r²SCAN+rVV10 gives orthorhombic TlGeBr3 (Pnma) a volume of the conventional unit cell (Z = 4) of 593.2 Å³. revTPSS gives monoclinic Pb2RbCl5 (P2_1/c) a volume of the conventional unit cell of 919.7 Å³ and a number of atoms in the cell of 32. LDA gives monoclinic Bi5Zr4P3 (Pm) a volume of the conventional unit cell of 280.2 Å³ and a number of formula units Z of 1. PBEsol gives cubic ZrSi5N8 (F-43m) a volume of the conventional unit cell of 515.2 Å³ and a number of formula units Z of 4. PBE gives orthorhombic Ba2Mn2Sb3Bi (Immm) a volume of the conventional unit cell (Z = 2) of 501.1 Å³. PBEsol+U predicts that cubic hafnium orthosilicate (F-43m) has a volume of the conventional unit cell (Z = 4) of 552.6 Å³. r2SCAN predicts that Ni9Ag2AuC3 (P-3m1) (remark: doubtful) has a volume of the conventional unit cell of 165.7 Å³ and a number of formula units Z of 1. r2SCAN gives orthorhombic ZnMg3O4 (Pmm2) a volume of the conventional unit cell (8 atoms) of 88.37 Å³. LDA gives Cu2Si (Fm-3m) a volume of the conventional unit cell of 158.8 Å³ and a number of formula units Z of 4. r²SCAN+rVV10 predicts that tetragonal Ru3NbTaTi (P4mm) has a volume of the conventional unit cell (6 atoms) of 91.35 Å³ and a volume per atom of 15.22 Å³. PET-OMat-S (machine-learned potential) predicts that triclinic trizinc diantimonide (P-1) has a volume of the conventional unit cell (Z = 2) of 262.8 Å³. BEEF-vdW predicts that tetragonal tungsten dioxide (I4/mmm) has a volume of the conventional unit cell (6 atoms) of 61.28 Å³. r²SCAN+SOC predicts that rhombohedral SnPbNa2Cl6 (R3) has a volume of the conventional unit cell (hexagonal axes) of 866.2 Å³ and a number of atoms in the cell of 30. r2SCAN gives tetragonal Ir3NiFe2Mn2 (P4mm) a volume of the conventional unit cell of 106.5 Å³, a number of formula units Z of 1 and a volume per atom of 13.31 Å³. r2SCAN predicts that orthorhombic AgCaSrN (Cmcm) has a volume of the conventional unit cell of 357.4 Å³, a number of atoms in the cell of 16 and a volume per atom of 22.34 Å³. PBE predicts that monoclinic Co2FeTe4 (C2/m) has a volume of the conventional unit cell (Z = 2) of 277.7 Å³ and a volume per atom of 19.84 Å³.